Li23CuMn4Cl32 in No. 12 by r2SCAN+U (remark: the magnetic order is undecided) → magnetic moment 0.00 μB per formula unit
Li9Cu5Si5 in R3m by DFT-r2SCAN → magnetic moment 0.00 μB per formula unit